Simulation summary

At the r2SCAN+rVV10 level, S4SnSr2 (space group No. 14) shows a mean electron effective mass of 0.43 electron masses. At the derived from DFT (r2SCAN) level, In5O12Y3 (space group No. 230) shows a band gap of the r2SCAN run from which G0W0 starts of 2.50 eV. According to r²SCAN, AlB2Ru2 (space group No. 139) has a width of hyperbolic range of 1.24 eV and a mean interband ε2 from 800 to 2500 nm of 8.9. According to r²SCAN, Ga5P2Sb3 (space group No. 44) has a formation energy of -0.3 eV per atom. According to HSE06, La2O9Ti3 (space group No. 12) has a computed band gap of 3.6 eV. At the r2SCAN with HSE06 band edges level, N_W in N3ScW (space group No. 11) (in equilibrium with the host's decomposition products) shows a formation energy with Fermi level in mid gap of 3.73 eV. At the r²SCAN level, HfNi2Zr3 (space group No. 99) shows a mean Bader charge (Hf) of 0.71 e, a mean Bader charge (Zr) of 0.82 e and a mean Bader charge (Ni) of -1.40 e. According to r2SCAN+rVV10, RbS4SiYb (space group No. 19) has an electrons per atom (filled shells, Rb 4p) of 6.0, a band centre from the valence band top (filled shells, Rb 4p) of -9.94 eV, an electrons per atom (filled shells, Yb 5d) of 1.9, an electrons per atom (filled shells, Yb 4f) of 13.3, a band centre from the valence band top (filled shells, Yb 4f) of -1.49 eV and an electrons per atom (filled shells, Si 3p) of 2.2. According to r2SCAN+rVV10, Br6GdY (space group No. 5) has a layer net moment of 7 μB per formula unit, a layer thickness between outermost nuclei of 3.20 Å, a layer spacing in the crystal of 6.36 Å and a shortest contact between layers of 3.91 Å. According to OFR2, MAX-phase niobium gallium carbide has a volume of 14 Å³ per atom. At the r2SCAN+rVV10 level, Co_Ag in chalcopyrite silver indium telluride (site fraction 1/8) (remark: doubtful: the run may have ended in a false, metastable or unconverged electronic or spin state) shows a net spin moment of the cell of 2.074 μB. According to r2SCAN+SOC, Na_Ca in Al4AuCa2Pd3 (space group No. 115) (site fraction 1/8) (remark: doubtful: it includes the strain energy of another functional's geometry) has a substitution energy of 1.4 eV. At the HSE06 level, Au_Ir in IrMgZn (space group No. 74) (8.33% Au substitution) shows a density of states within about 0.4 eV of the Fermi level of 0.343 states/eV per atom. According to r2SCAN+SOC, holes in brushite (CaHPO4·2H2O) (remark: The holes are so heavy that they may hop rather than move in bands, which the calculation assumes) has a Seebeck coefficient at 600 K (doping 1e+18 per cm³) of 826 μV/K, a Seebeck coefficient at 600 K (doping 1e+19 per cm³) of 628 μV/K, a Seebeck coefficient at 600 K (doping 1e+20 per cm³) of 429 μV/K and a Seebeck coefficient at 600 K (doping 1e+21 per cm³) of 228 μV/K. According to r2SCAN+rVV10, Tl2TiI2Br4 (space group I4/mmm) has a nearest neighbours (Ti–Br) of 2.48 Å, a nearest neighbours (Ti–I) of 2.78 Å and a nearest neighbours (Tl–I) of 3.62 Å. At the r²SCAN level, Mg3Pd2Zn (space group No. 123) shows a mean Bader basin volume (Mg) of 5.8 Å³, a mean Bader basin volume (Pd) of 27.1 Å³ and a mean Bader basin volume (Zn) of 25.8 Å³. At the r²SCAN level, Co2CrFe (space group No. 123) shows a volume of 11 Å³ per atom. At the HSE06 level, C10H10Cl10Cu3N2 (space group No. 2) shows a computed band gap of 2.8 eV. At the r²SCAN level, Ni8ZnSi2 (space group C2/m) shows a plasma frequency of 4.13 eV, a rms Fermi velocity of 3.46 ×10⁵ m/s, a resistivity times mean free path of 10.8 ×10⁻¹⁶ Ω m², a lowest plasma frequency of 3.90 eV, a highest plasma frequency of 4.38 eV and a resistivity times mean free path along best axis of 10.0 ×10⁻¹⁶ Ω m². At the GGA-PBEsol level, Y3Sc3In2N8 (space group P2/m) shows a lattice constant a of 5.711 Å, a lattice constant b of 3.312 Å, a lattice constant c of 10.89 Å, a density of 6.063 g/cm³, a mean distance to the nearest neighbour of 2.309 Å and a β of the conventional cell of 98.89 °. At the r²SCAN level, HfTiCo2Sb2 (space group Pm) shows an electrons per atom (filled shells, Sb 5s) of 1.5, a band centre from the valence band top (filled shells, Sb 5s) of -9.95 eV, an electrons per atom (filled shells, Sb 5p) of 3.7 and a band centre from the valence band top (filled shells, Sb 5p) of -3.44 eV. According to r²SCAN, a-Ge44Te29Se27 (remark: a learned potential made the glass) has a static dielectric constant of 25.324. According to r²SCAN, BaMn3Ge2 (space group P63/mmc) has a shear modulus of 32.0 GPa, a Young's modulus of 81.1 GPa, a Poisson ratio of 0.27, a density of 5.77 g/cm³, a hydrostatic bulk modulus of 57.2 GPa and a universal anisotropy index of 0.25. At the LDA level, BaCo2Ge (space group No. 194) (at a pressure of 6 GPa) shows a density of states within about 0.2 eV of the Fermi level of 1.207 states/eV per atom, a spin polarisation near the Fermi level of -32.54 % and a largest spin moment on one atom of 0.333 μB. At the r2SCAN+rVV10 level, amorphous Hf57Ta29Zr14 oxide (remark: a learned potential made the glass) shows a density of 8.27 g/cm³. At the r²SCAN level, a (010)-oriented Co3Si5Y2 surface (space group No. 72) (terminated by Si over YCo) shows a tensile surface stress averaged over directions of 1.1 N/m. According to r²SCAN, LiCoAs (space group P4/nmm) has a mean Bader charge (Li) of 0.87 e, a mean Bader charge (Co) of 0.01 e and a mean Bader charge (As) of -0.88 e. According to r²SCAN, V_Sb^0 in Ag2BaSb2Sr (space group No. 164) (supercell size: 24 atoms) has a mean outward shift of the defect site's first shell of neighbours of -0.086 Å and a largest shift of a host atom of 0.087 Å. According to r2SCAN shifted to the HSE06 gap, KY(SO4)2 (space group P-3) has a refractive index at 589 nm (across c) of 1.56 and a refractive index at 589 nm (along c) of 1.59. At the r2SCAN+rVV10 with HSE06 band edges level, a hexagonal Si3N4(0001)/cubic Si(111) heterostructure shows a valence offset (film less substrate) of -1.97 eV and a conduction offset (film less substrate) of 2.71 eV. As measured, the interface of Si with Si3N4 (amorphous) has a valence band offset of 1.5 eV (Si's edge is the higher, film, high-field injection and XPS) and a conduction band offset of 2.1 eV (Si3N4's edge is the higher, film, approximate). At the r²SCAN level, F6SnZr (space group No. 225) (remark: has imaginary modes; without LO-TO splitting) shows a highest zone-center phonon frequency of 605 cm⁻¹. At the r²SCAN level, Al6PdSr (space group No. 123) shows a mean Bader basin volume (Sr) of 19.3 Å³, a mean Bader basin volume (Pd) of 33.9 Å³ and a mean Bader basin volume (Al) of 17.8 Å³.